crystal, symmetry, functional, result
MgDyLaBaSeS₄, #36, DFT (PBE), volume 25.3 Å³/atom
LuLaSe₃, #63, r2SCAN meta-GGA, bulk modulus 68 GPa
PbSn₃Te₄, #221, PET-OMAD-S (machine-learned potential), volume 31.7 Å³/atom
SrIn4, P21/c, r2SCAN meta-GGA, formation energy -0.35 eV/atom